Calculated properties

Calculations on PdPt$_2$F$_9$ (space group C2) with r²SCAN shifted to the HSE06 gap yield a computed onset–gap separation (E$_{onset}$ − E$_{gap}$) of 0.03 eV, a photon energy hν at the 10 per micron onset of direct absorption of 1.16 eV, an absorption coefficient at 589 nm from direct transitions of 26 per μm and a theoretical maximum power conversion efficiency of a 0.5 μm thick solar cell from direct absorption of 31.9 %.
Calculations on PaSbSe$_4$ (space group C2/m) with r²SCAN+rVV10 shifted to the HSE06 gap yield a computed onset–gap separation (E$_{onset}$ − E$_{gap}$) of 0.59 eV, a photon energy hν at the 10 per micron onset of direct absorption of 2.55 eV, an absorption coefficient at 589 nm from direct transitions of 0.91 per μm and a theoretical maximum power conversion efficiency of a 0.5 μm thick solar cell from direct absorption of 14.2 %.